Computed values

According to r2SCAN with HSE06's shift, amorphous In77Ga14Zr9 oxide (remark: a learned potential made the glass) has a refractive index at 633 nm of 2.094.
According to r2SCAN with HSE06's shift, a-Zn₀.₃₅In₀.₂₇Sn₀.₂₄Al₀.₁₄O₁.₄₄₅ (remark: a learned potential made the glass) has a refractive index at 633 nm of 2.030.
At the r2SCAN with HSE06's shift level, a-H₁₆O₉Si₇₅ (ρ = 2.196 g/cm³) (remark: a learned potential made the glass; this method failed a lab check: refractive index) shows a refractive index at 633 nm of 3.602.
According to r2SCAN with HSE06's shift, a-H₁₈O₉Si₇₃ (ρ = 1.981 g/cm³) (remark: a learned potential made the glass; this method failed a lab check: refractive index) has a refractive index at 633 nm of 3.390.
According to r2SCAN with HSE06's shift, a-Ga₀.₈Sn₀.₁₂Si₀.₀₈O₁.₆ (remark: a learned potential made the glass) has a refractive index at 633 nm of 1.878.
According to r2SCAN with HSE06's shift, a-Si₀.₂₉Sn₀.₂₉In₀.₂₆Zn₀.₁₆O₁.₇₁ (remark: a learned potential made the glass) has a refractive index at 633 nm of 1.887.
At the r2SCAN with HSE06's shift level, a-C₀.₅₁H₀.₄₉ (ρ = 2.168 g/cm³) (remark: a learned potential made the glass; this method failed a lab check: refractive index) shows a refractive index at 633 nm of 2.224.
At the r2SCAN with HSE06's shift level, a-Si₀.₇₃C₀.₂₇ (ρ = 2.174 g/cm³) (remark: a learned potential made the glass; this method failed a lab check: refractive index) shows a refractive index at 633 nm of 3.515.
According to r2SCAN with HSE06's shift, amorphous In63Sn32Mg5 oxide (remark: a learned potential made the glass) has a refractive index at 633 nm of 2.098.
According to r2SCAN with HSE06's shift, amorphous In47Zn24Si23Ga6 oxide (remark: a learned potential made the glass) has a refractive index at 633 nm of 1.907.
According to r2SCAN with HSE06's shift, a-In₀.₆Sn₀.₂₄Si₀.₁₆O₁.₇ (remark: a learned potential made the glass) has a refractive index at 633 nm of 1.993.
At the r2SCAN with HSE06's shift level, amorphous Si74N20C6 at 2.203 g/cm³ (remark: a learned potential made the glass; this method failed a lab check: refractive index) shows a refractive index at 633 nm of 3.552.
At the r2SCAN with HSE06's shift level, amorphous In65Al35 oxide (remark: a learned potential made the glass) shows a refractive index at 633 nm of 1.974.
According to r2SCAN with HSE06's shift, a-Zn₀.₆₁In₀.₃₂Al₀.₀₇O₁.₁₉₅ (remark: a learned potential made the glass) has a refractive index at 633 nm of 2.087.
According to r2SCAN with HSE06's shift, a-C₃₁H₇O₆Si₅₆ (ρ = 2.171 g/cm³) (remark: a learned potential made the glass; this method failed a lab check: refractive index) has a refractive index at 633 nm of 2.867.
According to r2SCAN with HSE06's shift, a-In₀.₆₆Zn₀.₃₄O₁.₃₃ (remark: a learned potential made the glass) has a refractive index at 633 nm of 2.151.
At the r2SCAN with HSE06's shift level, a-Sn₀.₆₇Zn₀.₃₃O₁.₆₇ (remark: a learned potential made the glass) shows a refractive index at 633 nm of 2.078.